First-principles data

rhombohedral Mn2Hf (#166)
functional: r2SCAN with spin–orbit coupling
MAE: 0.23 meV per magnetic atom
hardness parameter κ: 2.70
theoretical maximum energy product: 55 kJ/m³
spin magnetization: 0.53 T

tetragonal In16Co3Ca4 (#123)
functional: DFT (r2SCAN)
net magnetization: 0.0 μ_B/atom

Cu3VSeS3 (R3m)
functional: DFT-PBEsol
volume per atom: 19 Å3/atom

orthorhombic Zn4CdTe4S (#44)
functional: DFT (r2SCAN)
G-modulus: 24 GPa
E-modulus: 62 GPa

orthorhombic Pd6MgCa5 (#71)
functional: DFT (r2SCAN)
g(EF): 0.36 per eV per atom

Fm-3m Ca(100) on P4/nmm CaHI(001)
functional: r2SCAN+rVV10
shortest interfacial contact distance: 3.64 Å
potential step due to the interface dipole: -0.07 eV

tetragonal VTaO4 (#109), temperature: 300
functional: r2SCAN+U
four-phonon contribution to the total scattering rate of heat-carrying phonons at 300 K (BTE, r2SCAN+U): 5.7 %
Λ50 (r2SCAN+U phonon BTE, 300 K): 54.5 nm

trigonal V2AcCs3O8 (#164)
functional: r2SCAN with spin–orbit coupling
valence-band spin splitting Δv: 0.00 meV
linear spin-splitting coefficient for holes: 0.00 eV Å
SOC-induced conduction-band spin splitting: 0.00 meV
spin-splitting parameter α of the conduction band: 0.00 eV Å

Ca2NiPt4Ge3 (P-4m2)
functional: DFT (r2SCAN)
mean Ca Bader volume: 13.1 Å3
mean Ni Bader volume: 13.3 Å3
mean Pt Bader volume: 23.2 Å3
mean Ge Bader volume: 15.9 Å3

Sr4HfO6 (R-3c), (10-11) surface, ending in Sr over O, from the bulk band edges
functional: hybrid DFT (HSE06)
surface IP: 5.1 eV

CaMgPtSn (Amm2)
functional: DFT (r2SCAN)
orbital-resolved DOS at EF for Ca 3d (eV⁻¹ per Ca atom): 0.30
orbital-resolved DOS at EF for Pt 5d (eV⁻¹ per Pt atom): 0.14
orbital-resolved DOS at EF for Sn 5s (eV⁻¹ per Sn atom): 0.044
orbital-resolved DOS at EF for Sn 5p (eV⁻¹ per Sn atom): 0.39

rock-salt YTe
functional: DFT (r2SCAN)
net magnetization: 0.0 μ_B/atom

orthorhombic Pt3Cs2S4 (#69), temp. 300 K
functional: r2SCAN+rVV10
cutoff frequency for 50% of the phonon heat transport in 100 nm grains: 72 cm⁻¹
cutoff frequency for 90% of the phonon heat transport in 100 nm grains: 150 cm⁻¹

ZnAl4Sb4S (R3m)
functional: SevenNet-0 (machine-learned potential)
lowest zone-centre optic mode frequency (negative when imaginary): 34.09 cm⁻¹

trigonal AcCrP2O8 (#147)
functional: r2SCAN+U
Cr 3d PDOS per atom integrated over occupied states: 4.0
mean energy of the filled chromium 3d states measured from the valence band edge: -2.14 eV
Ac 6d PDOS per atom integrated over occupied states: 1.0
mean energy of the filled actinium 6d states measured from the valence band edge: -3.62 eV
Ac 5f PDOS per atom integrated over occupied states: 0.4
mean energy of the filled actinium 5f states measured from the valence band edge: -3.16 eV

amorphous B:H (45 at.% H, ρ = 1.864 g/cm³)
functional: r2SCAN with HSE06's shift
remark: a learned potential made the glass; this method failed a lab check: refractive index
optical constant n at 633 nm: 2.556

rhodonite (MnSiO3) (#2)
functional: r2SCAN+U
dω/dP of the highest-frequency phonon: 1.6 cm-1/GPa
Grueneisen coefficient of the highest-lying vibrational mode: 0.15
minimum phonon Gruneisen parameter with a low-frequency cutoff of 50 cm-1: -0.6
B0: 101 GPa
measured: MnSiO3 (clinopyroxene P21/c): bulk modulus = 102 GPa

monoclinic In2Ca3Br8 (#12)
functional: r2SCAN+rVV10 shifted to the HSE06 gap
real part of the refractive index for E ∥ b at 589 nm: 1.93
refractive index at 3° from [001] at a wavelength of 589 nm: 1.93
refractive index at 589 nm for light polarized almost perpendicular to the bc plane: 1.97

GaAs (100) (F-43m) on top of Bi2OS2 (001) (P4/nmm)
functional: r2SCAN+rVV10 with HSE06 band edges
VBO (film − the substrate): 1.30 eV
CBO (film − the substrate): 1.67 eV

trigonal PtNa2C2 (#164), electron carriers
functional: r2SCAN with spin–orbit coupling
remark: The undoped crystal's own electrons and holes change the coefficient by 10 μV/K or more up to 10¹⁸ per cm³ at 300 K, up to 10¹⁹ at 600 K and up to 10²⁰ at 900 K, and the second set's often at heavier doping and lower temperature too. Those values hang on the gap, and on giving electrons and holes the same relaxation time. r2SCAN usually makes a gap too narrow. HSE06 gives these bands a gap of 0.62 eV
peak τ-scaled power factor σS²/τ at 300 K: 7.5 ×10¹⁰ W/(m K² s)
peak τ-scaled power factor σS²/τ at 600 K: 19 ×10¹⁰ W/(m K² s)
peak τ-scaled power factor σS²/τ at 900 K: 33 ×10¹⁰ W/(m K² s)

monoclinic C12H12N2O2 (#15)
functional: r2SCAN+rVV10
modulus of the nitrogen nuclear quadrupole coupling e²Qq/h: 1.67 MHz
maximum nitrogen nuclear quadrupole resonance (NQR) frequency: 1.38 MHz

tetragonal ZnAu3W2 (#123)
functional: DFT-PBEsol
ρ0λ within the basal plane: 6.651 10⁻¹⁶ Ω m²
ρλ along the c-axis: 21.55 10⁻¹⁶ Ω m²
Hill-averaged Poisson ratio: 0.377
longitudinal acoustic velocity (polycrystalline average): 4.009 km s⁻¹
polycrystalline transverse sound velocity: 1.780 km s⁻¹
θD from the mean sound velocity: 238.5 K

hexagonal InHf4B2P (#187)
functional: MACE-MPA-0 (machine-learned potential)
elastic modulus C44: 85.15 GPa
Hill-averaged Poisson ratio: 0.262
longitudinal acoustic velocity (polycrystalline average): 4.587 km s⁻¹
polycrystalline transverse sound velocity: 2.606 km s⁻¹
θD from the mean sound velocity: 331.2 K

R-3c LaAlO3(11-20) on P3221 SiO2(10-10), fit 2
functional: r2SCAN+rVV10 with HSE06 band edges
VBO (film − the substrate): 1.75 eV
CBO (film − the substrate): -0.867 eV
measured: the interface of SiO2 with LaAlO3: valence band offset = 2.5 eV (LaAlO3's edge is the higher)